Computed values

In1 Sb1 Te3 in P2_1/m / r2SCAN+rVV10 / 450 nm reflectance 57 % / 550 nm reflectance 51 % / 633 nm reflectance 49 % / 650 nm reflectance 49 %
WRh2Pt2 in C2/m / DFT-r2SCAN / 450 nm reflectance 68 % / 550 nm reflectance 68 % / 633 nm reflectance 66 % / 650 nm reflectance 67 %
La2Ru2Al3 in C2/m / DFT-r2SCAN / 450 nm reflectance 52 % / 550 nm reflectance 53 % / 633 nm reflectance 57 % / 650 nm reflectance 57 %
B2 Hf1 Nb2 Ru5 in Cmmm / DFT-r2SCAN / 450 nm reflectance 58 % / 550 nm reflectance 56 % / 633 nm reflectance 57 % / 650 nm reflectance 57 %
Rh2 Tc1 Ti3 in P4/mmm / DFT-r2SCAN / 450 nm reflectance 54 % / 550 nm reflectance 55 % / 633 nm reflectance 54 % / 650 nm reflectance 54 %
Au1 Cu6 Pd5 in Immm / DFT-r2SCAN / 450 nm reflectance 55 % / 550 nm reflectance 61 % / 633 nm reflectance 64 % / 650 nm reflectance 65 %
Co3 Ni1 Te8 in R-3m / r2SCAN+rVV10 / 450 nm reflectance 41 % / 550 nm reflectance 48 % / 633 nm reflectance 48 % / 650 nm reflectance 47 %
Al1 Pd4 Sn3 Y2 in P-4m2 / DFT-r2SCAN / 450 nm reflectance 40 % / 550 nm reflectance 43 % / 633 nm reflectance 56 % / 650 nm reflectance 57 %
Ag7 Cu2 Pd2 in C2/m / DFT-r2SCAN / 450 nm reflectance 54 % / 550 nm reflectance 59 % / 633 nm reflectance 63 % / 650 nm reflectance 64 %
Sb2 Sr1 Zn1 in P4/nmm / r2SCAN+rVV10 / 450 nm reflectance 46 % / 550 nm reflectance 30 % / 633 nm reflectance 27 % / 650 nm reflectance 28 %
Al1 Hf3 N1 in Cmcm / DFT-r2SCAN / 450 nm reflectance 45 % / 550 nm reflectance 48 % / 633 nm reflectance 49 % / 650 nm reflectance 49 %
Ag15ZnIn4 in P4/mmm / DFT-r2SCAN / 450 nm reflectance 70 % / 550 nm reflectance 84 % / 633 nm reflectance 86 % / 650 nm reflectance 87 %
Ba2 Ga3 Pt4 Sn1 in P-4m2 / DFT-r2SCAN / 450 nm reflectance 44 % / 550 nm reflectance 66 % / 633 nm reflectance 67 % / 650 nm reflectance 67 %
Au1 Nb1 Pd1 in Pnma / DFT-r2SCAN / 450 nm reflectance 49 % / 550 nm reflectance 53 % / 633 nm reflectance 59 % / 650 nm reflectance 60 %
Pt1 Ta4 W3 in Pmmm / DFT-r2SCAN / 450 nm reflectance 53 % / 550 nm reflectance 62 % / 633 nm reflectance 65 % / 650 nm reflectance 65 %
Au5 Zn1 in C2/m / DFT-r2SCAN / 450 nm reflectance 44 % / 550 nm reflectance 68 % / 633 nm reflectance 88 % / 650 nm reflectance 89 %